Calculated properties

With r2SCAN meta-GGA, we obtain for Mo4B (space group Pmmn) a magnetic moment per atom of 0.00 μB per atom.

With r2SCAN meta-GGA, we obtain for Pd6Ni2Te (space group Cmmm) a crystallographic density Dx of 10.39 g/cm^3, an energy relative to the most stable decomposition products of 59 meV atom⁻¹, an atomisation energy per atom of 4.10 eV per atom and a DOS(EF) of 0.50 per eV per atom.

With r2SCAN meta-GGA, we obtain for CdCs4Ge2O7 (space group P-1) an enthalpy of formation of -1.76 eV per atom.

With r2SCAN meta-GGA, we obtain for ZnPd4Y2Ge3 (space group P-4m2) a shear modulus G of 33.6 GPa, an E of 92.6 GPa, a Poisson ratio of 0.38, a crystallographic density Dx of 8.11 g/cm^3, a hydrostatic bulk modulus of 125 GPa and a universal anisotropy index A^U of 0.45.

Calculations on Sc2AsTe (space group P63/mmc) with r2SCAN meta-GGA yield an atomic volume of 22.8 Å³/atom.

With r2SCAN with spin–orbit coupling, we obtain for Pt5CoV4 (space group Pmmm) a magnetic anisotropy constant K of 1.83 MJ/m³ and a MAE of 0.32 meV per magnetic atom.

With HISS, we obtain for AlNaSe2 (space group C2/c) ((001) plane strained biaxially by +1.6%) a lowest q = 0 optical phonon frequency ν_opt (minus sign if imaginary) of 59.14 cm^-1.

Calculations on Ga4Mg2Ba3 (space group C2/m) with r2SCAN meta-GGA yield an average Bader volume of Ba of 31.7 Å^3, an average Bader volume of Mg of 13.7 Å^3 and an average Bader volume of Ga of 37.2 Å^3.

With HSE06 hybrid DFT, we obtain for LaCuSb2 (space group P4/nmm) a lowest q = 0 optical phonon frequency ν_opt (minus sign if imaginary) of 45.21 cm^-1.

With r2SCAN meta-GGA, we obtain for AlAuDy (space group Pnma) an unscreened Drude plasma energy of 3.58 eV, a minimum Drude plasma frequency over polarization directions of 2.78 eV, a lowest plasmon excitation energy of 13.80 eV, a localized surface plasmon resonance quality factor −ε1/ε2 at 633 nm of 0.25, a total solar absorptance of an opaque surface of 42 % and a visible light transmission (VLT) through a 10 nm film of 31 %.

With r2SCAN+rVV10, we obtain for trigonal SiO2 (01-11)/AlInP2 (100) [zincblende (110)] a shortest interatomic distance across the interface of 1.68 Å.

With r2SCAN meta-GGA, we obtain for the (11-20) surface plane of Fe2Cr (space group P-3m1) a surface formation energy of 2.74 J/m².

Calculations on AgAu2SrGe (space group Imm2) with HSE06 hybrid DFT yield an atomic volume of 22.6 Å³/atom.

With r2SCAN meta-GGA, we obtain for Cu3LaSi2 (space group C2/m) a nearest-neighbour bond length d(Cu–Si) of 2.36 Å and a nearest-neighbour bond length d(La–Si) of 3.13 Å.

With r2SCAN+rVV10, we obtain for AuSn (10-10)/SrNb2O6 (101) a shortest interatomic distance across the interface of 2.25 Å and an interface dipole barrier of 0.10 eV.

With r2SCAN meta-GGA, we obtain for GaPt2Sr2 (space group Immm) a maximum ρλ over the transport axes of 51.6 ×10⁻¹⁶ Ω m².